First-principles data

formula & symmetry & functional & volume of the conventional unit cell (6 atoms) [Å³] \\
\hline
ordered Ti$_{0.5}$Zr$_{0.5}$Se$_2$ & P$\bar{3}$m1 & HSE06+D3(BJ) & 132.0 \\